Crystal & Symmetry & Method & Result \\
\hline
triclinic Fe$_3$Al$_2$Si$_3$ & P$\bar{1}$ & r²SCAN & unit-cell volume 191.4 Å³; number of formula units Z 2 \\
hexagonal Y$_3$NiGa$_3$Si$_2$ & P$\bar{6}$2m & r²SCAN & unit-cell volume 168.1 Å³; number of atoms in the cell 9 \\
monoclinic boron carbide & Cm & LAK & unit-cell volume (30 atoms) 219.0 Å³; volume per atom 7.300 Å³ \\
tetragonal Ca$_6$CAs$_2$Te & P4/mmm & PBEsol & unit-cell volume (10 atoms) 307.3 Å³ \\
cubic SrNiSi & P2$_1$3 & r²SCAN & unit-cell volume 248.5 Å³; number of atoms in the cell 12; volume per atom 20.71 Å³ \\
monoclinic Cd$_2$HgZn$_2$S$_5$ & Cm & HSE06 & unit-cell volume 463.8 Å³; number of atoms in the cell 20 \\
triclinic C$_{36}$H$_{16}$N$_4$O$_2$ & P$\bar{1}$ & r2SCAN+rVV10 & unit-cell volume 538.2 Å³; number of formula units Z 1 \\
monoclinic RbAuS$_3$ & C2/c & r2SCAN+rVV10 & unit-cell volume (20 atoms) 531.4 Å³; volume per atom 26.57 Å³ \\
orthorhombic Co$_4$HfNbSi$_4$ & Cmmm & PET-OMat-S (machine-learned potential) & unit-cell volume 262.3 Å³; number of formula units Z 2 \\
Ti5Pt & Cmmm & r²SCAN & unit-cell volume 197.1 Å³; number of atoms in the cell 12 \\
orthorhombic Mg$_3$Pd$_3$Zn$_2$ & Immm & PBEsol & unit-cell volume 242.5 Å³; number of formula units Z 2 \\
orthorhombic LaYbSe$_2$S & Cmc2$_1$ & PBEsol & unit-cell volume (20 atoms) 498.4 Å³; volume per atom 24.92 Å³ \\